Calculated properties

BaAg8Se6 (space group R-3, rhombohedral) by r2SCAN+rVV10 => convex hull distance ΔE_hull 109 meV/atom, E_coh per atom 3.24 eV per atom, N(E_F) 0.72 per eV per atom, bare linear specific-heat coefficient γ_b 25.3 mJ/(mol K²), crystal density 6.66 g/cc
Sn4P3 (space group R-3m, rhombohedral) by r2SCAN => crystal density (300 K) 5.68 g/cc, static-lattice bulk modulus 53 GPa, bulk modulus (0 K) 52 GPa, bulk modulus (300 K) 49 GPa, heat capacity C_p at 300 K 172.2 J/(mol K), specific heat c at T = 300 K 0.303 J/(g K); vs measured: density 5.87 g/cm³ (As3Sn4 type, X-ray diffraction)
ZrNiGe (space group P63mc) by PBEsol+DMFT => Sommerfeld coefficient 2.286 mJ/(mol K²)
Sc2ZrOs3Si3 (space group Amm2) by r2SCAN => convex hull distance ΔE_hull 6 meV/atom, E_coh per atom 6.68 eV per atom, N(E_F) 0.24 per eV per atom, bare linear specific-heat coefficient γ_b 5.22 mJ/(mol K²), crystal density 9.93 g/cc, DFT+SOC formation energy -0.873 eV per atom